Calculated properties

zinc-blende aluminum antimonide by MS2 → cell volume 235.5 Å³, number of formula units Z 4
Ba2Gd2O5 (P4mm) by r²SCAN → cell volume 170.3 Å³, number of formula units Z 1
Co6Si5Ti (Cmmm) by HSEsol → cell volume (Z = 2) 254.9 Å³
AuInTe2 (I-42d) by r²SCAN → cell volume 533.8 Å³, number of formula units Z 4
AsNO (Cc) by PET-OMAD-S (machine-learned potential) → cell volume (12 atoms) 184.1 Å³
Au2Bi (P63/mmc) by SevenNet-0 (machine-learned potential) → cell volume 135.3 Å³, number of atoms in the cell 6, volume per atom 22.55 Å³
Lu2NBi (P4/nmm) by HSE06 → cell volume (8 atoms) 176.2 Å³
C2Cr2Sr (I4/mmm) by HSE06 → cell volume 147.9 Å³, number of atoms in the cell 10
CoMoNiTi (F-43m) by EAM (force field) → cell volume (16 atoms) 226.1 Å³
AuClCsRb (R3m) by r²SCAN → cell volume (hexagonal axes, Z = 3) 505.7 Å³
AgCu4Pt (Pm) by GGA-PBEsol → cell volume 77.38 Å³, number of formula units Z 1
BaPbSr (Pnma) by r²SCAN → cell volume (Z = 4) 508.9 Å³
C2Si (P3m1) by MACE-MPA-0 (machine-learned potential) → cell volume (Z = 4) 106.3 Å³
trimolybdenum phosphide (Mo3P) (Pm-3n) by HSE06 → cell volume 112.0 Å³, number of formula units Z 2
Fe6AlGe (P4/mmm) by r²SCAN → cell volume (Z = 1) 91.20 Å³
Al3CoTi2 (R-3m) by GGA-PBEsol → cell volume (hexagonal axes) 260.0 Å³, number of atoms in the cell 18